Calculated properties

## Li4Y3VO8 (#5)
r²SCAN+U results
cell volume V (Z = 2): 374.7 Å³

## MgAu4Zn2Al (R-3m)
r²SCAN results
cell volume V (hexagonal axes, 24 atoms): 387.4 Å³
volume per atom: 16.14 Å³

## Nb2AlSb3 (#115)
r²SCAN results
cell volume V: 122.9 Å³
number of atoms in the cell: 6

## Fe2ZrSi2 (#139)
PBEsol results
cell volume V: 134.2 Å³
number of formula units Z: 2

## Li3NiFe3O8 (R-3m)
r²SCAN+U results
cell volume V (hexagonal axes, 45 atoms): 427.5 Å³

## Ag2MnTe2 (Ibam)
r²SCAN+rVV10 results
cell volume V (20 atoms): 466.4 Å³

## TaNb2W2V (#65)
GAM results
cell volume V: 199.6 Å³
number of formula units Z: 2

## CaFe3O5 (#63)
r²SCAN results
cell volume V: 382.4 Å³
number of atoms in the cell: 36

## diamond-cubic Ge (#227)
GFN1-xTB (tight binding) results
cell volume V: 195.1 Å³
number of atoms in the cell: 8

## Mg3ZnO4 (Cmmm)
PBEsol results
cell volume V: 151.1 Å³
number of formula units Z: 2

## Al2SbAs (Pmc21)
PBE results
cell volume V: 213.8 Å³
number of formula units Z: 2

## vacancy-ordered double perovskite Rb2TeBr6 (Fm-3m)
vdW-DF2 results
cell volume V (36 atoms): 1356 Å³

## Cd4HgTe5 (#160)
Stillinger-Weber (force field) results
cell volume V (hexagonal axes): 1018 Å³
number of atoms in the cell: 30
volume per atom: 33.93 Å³

## ZrTiSi2 (#11)
r²SCAN+SOC results
cell volume V: 130.3 Å³
number of formula units Z: 2

## Ta3VC4 (#221)
PET-MAD-S 1.6 (machine-learned potential) results
cell volume V (Z = 1): 85.28 Å³

## Ir3Co4Pt (P4mm)
LDA results
cell volume V (Z = 1): 96.73 Å³

## Ti3Cu2AgAl9 (#146)
MACE-MPA-0 (machine-learned potential) results
cell volume V (hexagonal axes): 764.9 Å³
number of atoms in the cell: 45

## RaAl2Br6 (R3)
rVV10 results
cell volume V (hexagonal axes): 974.2 Å³
number of formula units Z: 3

## Cu2GaAlS4 (I-4)
HSE06 results
cell volume V: 301.0 Å³
number of formula units Z: 2

## Hg3SeTe2 (P3m1)
PBE results
cell volume V (6 atoms): 209.0 Å³

## CaSeO3 (#14)
r²SCAN results
cell volume V: 284.6 Å³
number of atoms in the cell: 20

## CrCoO3 (#161)
PBE results
remark: not the ground state
cell volume V (hexagonal axes, 30 atoms): 277.5 Å³
volume per atom: 9.250 Å³

## Nb3WC4 (#166)
PET-OMat-S (machine-learned potential) results
cell volume V (hexagonal axes, 24 atoms): 268.5 Å³
volume per atom: 11.19 Å³

## CaSi2B2O8 (Pnma)
r²SCAN+rVV10 results
cell volume V: 539.2 Å³
number of atoms in the cell: 52

## GaAl3N3As (#156)
r²SCAN results
cell volume V: 105.3 Å³
number of atoms in the cell: 8
volume per atom: 13.16 Å³

## Ti2Ni2Rh2GaAl (P-4m2)
r²SCAN results
cell volume V: 106.5 Å³
number of formula units Z: 1

## Mg2ZrAu3 (#123)
r²SCAN results
cell volume V: 109.6 Å³
number of formula units Z: 1

## 2H-BaMnO3 (#194)
r²SCAN+U results
cell volume V: 136.9 Å³
number of atoms in the cell: 10

## Ta3SnSi (#65)
PBEsol results
cell volume V (20 atoms): 346.9 Å³

## KTlZn2Bi2 (#164)
PBEsol results
cell volume V: 183.1 Å³
number of formula units Z: 1

## Au2HgSiSe2Te2 (#42)
PET-MAD-S 1.6 (machine-learned potential) results
cell volume V (Z = 4): 903.3 Å³

## TaNbAu (#129)
PET-MAD-S 1.6 (machine-learned potential) results
cell volume V: 106.6 Å³
number of atoms in the cell: 6